Calculated properties

Ag2O3 (space group Fdd2) was studied in r2SCAN (remark: signs depend on the cell's orientation), where its piezoelectric tensor component e$_{15}$ equals 0.22 C/m², its piezoelectric tensor component e$_{24}$ equals -0.03 C/m², its piezoelectric tensor component e$_{31}$ equals 0.36 C/m², its piezoelectric tensor component e$_{32}$ equals 0.21 C/m² and its piezoelectric tensor component e$_{33}$ equals 0.07 C/m².
Within r²SCAN+U and HSE06, V$_2$OF$_5$ (space group P1, #1) (remark: signs depend on the cell's orientation) is found to have a piezoelectric tensor component e$_{11}$ of -0.02 C/m², a piezoelectric tensor component e$_{12}$ of 0.03 C/m², a piezoelectric tensor component e$_{13}$ of 0.07 C/m², a piezoelectric tensor component e$_{14}$ of -0.06 C/m², a piezoelectric tensor component e$_{15}$ of -0.07 C/m² and a piezoelectric tensor component e$_{16}$ of -0.05 C/m².
AgCd2GaS4 (space group I-42m) was studied in r2SCAN (remark: signs depend on the cell's orientation), where its piezoelectric tensor component e$_{14}$ equals -0.34 C/m² and its piezoelectric tensor component e$_{36}$ equals -0.21 C/m².
Mg3Te2Se (space group Cc) was studied in r²SCAN+rVV10 and r²SCAN (remark: signs depend on the cell's orientation), where its piezoelectric tensor component e$_{31}$ equals 0.10 C/m², its piezoelectric tensor component e$_{32}$ equals 0.10 C/m², its piezoelectric tensor component e$_{33}$ equals -0.21 C/m² and its piezoelectric tensor component e$_{35}$ equals 0.00 C/m².
Within r2SCAN, Pb3Zr2TiO9 (space group Cm) (remark: signs depend on the cell's orientation) is found to have a piezoelectric tensor component e$_{11}$ of -6.50 C/m², a piezoelectric tensor component e$_{12}$ of -1.97 C/m², a piezoelectric tensor component e$_{13}$ of 3.59 C/m², a piezoelectric tensor component e$_{15}$ of 3.05 C/m², a piezoelectric tensor component e$_{24}$ of 2.91 C/m² and a piezoelectric tensor component e$_{26}$ of -3.23 C/m².
ZrGeTe3Se (space group Cmc21) was studied in r²SCAN+rVV10 and r²SCAN (remark: signs depend on the cell's orientation), where its piezoelectric tensor component e$_{15}$ equals 0.17 C/m², its piezoelectric tensor component e$_{24}$ equals 0.22 C/m², its piezoelectric tensor component e$_{31}$ equals -0.08 C/m², its piezoelectric tensor component e$_{32}$ equals 0.27 C/m² and its piezoelectric tensor component e$_{33}$ equals 0.14 C/m².
Within r2SCAN, TlSrVO$_4$ (space group P2$_1$2$_1$2$_1$, #19) (remark: signs depend on the cell's orientation) is found to have a piezoelectric tensor component e$_{14}$ of 0.07 C/m², a piezoelectric tensor component e$_{25}$ of 0.02 C/m² and a piezoelectric tensor component e$_{36}$ of 0.16 C/m².
Within r²SCAN+rVV10 and r²SCAN, chromium trioxide (CrO$_3$) (space group Ama2, #40) (remark: signs depend on the cell's orientation) is found to have a piezoelectric tensor component e$_{15}$ of -0.14 C/m², a piezoelectric tensor component e$_{24}$ of 0.16 C/m², a piezoelectric tensor component e$_{31}$ of 0.13 C/m², a piezoelectric tensor component e$_{32}$ of 0.15 C/m² and a piezoelectric tensor component e$_{33}$ of -0.23 C/m².
Mg$_2$ZnMoN$_4$ (space group I$\bar{4}$2m, #121) was studied in r2SCAN (remark: signs depend on the cell's orientation), where its piezoelectric tensor component e$_{14}$ equals -0.40 C/m² and its piezoelectric tensor component e$_{36}$ equals -0.35 C/m².